Calculated properties

compound, symmetry, functional, result
rhombohedral CrAl2Mo2C5, R3m, DFT-r2SCAN, volume of the conventional unit cell (hexagonal axes) 293.2 Å³; number of atoms in the cell 30
cubic SrMg24Zn7S32, P-43m, r2SCANh, volume of the conventional unit cell 1426 Å³; number of atoms in the cell 64